Calculated properties

crystal  space group  case  method  remark  result
LiYI4  C2/m  -  HSE  -  calculated band gap 3.05 eV
BaSrCu2O4  #38  -  r²SCAN  without LO-TO splitting  highest zone-center phonon 591 cm⁻¹
I41/a BaWO4(001) on Cmc21 SrBi2Ta2O9(100)  -  -  r2SCAN+rVV10 with HSE06 band edges  -  valence offset (film less substrate) -0.62 eV; conduction offset (film less substrate) 1.86 eV
K3Pt2O4  #63  -  r²SCAN  -  bulk over shear modulus 2.44; longitudinal sound speed 3.40 km/s; transverse sound speed 1.75 km/s; mean sound speed 1.96 km/s; Debye temperature 222 K; minimum lattice thermal conductivity 0.56 W/(m K)
Ti2GaN  P63/mmc  -  r2SCANh  -  volume 12.8 Å³ per atom
Mg-for-Al or Mg-for-Ga substitution at the heterointerface of Al0.25Ga0.75N on (0001)-oriented GaN  -  2.85×10¹⁴ per cm²  r²SCAN  -  segregation energy (from the interior of GaN) 0.00 eV; segregation energy (from the interior of Al0.25Ga0.75N) -0.07 eV; partition energy (inside Al0.25Ga0.75N less inside GaN) 0.07 eV
C5H6S4  #15  -  r2SCAN+rVV10  -  formation energy 0.01 eV per atom
Np2CmO6  #5  237Np Mössbauer parameters  r²SCAN  -  mean isomer shift against NpAl2 -17 mm/s